Simulation summary

In₄Bi₃ intermetallic (I4̄3d) was studied in r²SCAN+rVV10, where its density equals 8.85 g/cm³, its cohesive energy equals 2.59 eV/atom and its states at Fermi level equals 0.55 per eV per atom.

Within Meep, on r²SCAN+rVV10 with the gap of HSE06, Cd3SiAs6 (Pnn2) is found to have a wire-grid extinction ratio at 365 nm of 28.2 dB and a wire-grid transmittance at 365 nm of 66 %.